Calculated properties

When triclinic CsTl₂NpCl₈ (P1̄) is calculated with r2SCAN+rVV10, the theoretical band gap with spin-orbit coupling is 0.00 eV.
When cubic LiNbOsAl (F4̄3m) is calculated with r2SCAN meta-GGA, the theoretical band gap with spin-orbit coupling is 0.00 eV.
We ran r2SCAN meta-GGA on monoclinic Be₂SnAs₃ (Cc) and found that its theoretical band gap with spin-orbit coupling is 0.00 eV.
When orthorhombic La₂AuZn₃ (Pmm2) is calculated with r2SCAN meta-GGA, the theoretical band gap with spin-orbit coupling is 0.00 eV.
We ran HSE06 hybrid DFT on a random alloy of Mg0.5Zn0.5WO4 (P2/c) and found that its theoretical band gap with spin-orbit coupling is 4.61 eV, its theoretical least direct gap is 4.68 eV and its theoretical gap bowing is 0.14 eV.
When Ca2BiSb2 (Immm) is calculated with r2SCAN+rVV10, the theoretical band gap with spin-orbit coupling is 0.00 eV.
When orthorhombic TiTaNi (Fmmm) is calculated with r2SCAN meta-GGA, the theoretical band gap with spin-orbit coupling is 0.00 eV.
When monoclinic La₆SiAs₂Te₃ (C2/m) is calculated with r2SCAN+rVV10, the theoretical band gap with spin-orbit coupling is 0.00 eV.
We ran r2SCAN+rVV10 on NiIrSe4 (C2/m) and found that its theoretical band gap with spin-orbit coupling is 0.00 eV.
We ran r2SCAN meta-GGA on rhombohedral CuAu₁₂Zn₇ (R3̄) and found that its theoretical band gap with spin-orbit coupling is 0.00 eV.
We ran r2SCAN meta-GGA on tetragonal CaPd₅Bi₂ (I4/mmm) and found that its theoretical band gap with spin-orbit coupling is 0.00 eV.
When hexagonal Ca₁₀Pt₇Si₃ (P6₃/mcm) is calculated with r2SCAN meta-GGA, the theoretical band gap with spin-orbit coupling is 0.00 eV.